* ordered Hf0.5Ti0.5C (R-3m): the Boltzmann equation for a metal (on r2SCAN's electron-phonon coupling, with PBEsol's spin-orbit correction) electron mean free path λ at 300 K (r2SCAN, with any SOC correction) 20.7 nm, ρph(300 K) 14.86 uOhm cm, r2SCAN square-wire resistivity ρ (w = 8 nm, T = 300 K, any SOC correction included) 49.4 uOhm cm, Drude momentum relaxation time of electrons at 300 K in r2SCAN, with any spin-orbit coupling correction included 25.1 fs, resistivity along the most resistive direction divided by that along the least resistive (r²SCAN, any spin-orbit correction included) 1.07, r2SCAN electron-phonon resistivity at 300 K in the lowest-resistivity direction, including any SOC correction 14.24 uOhm cm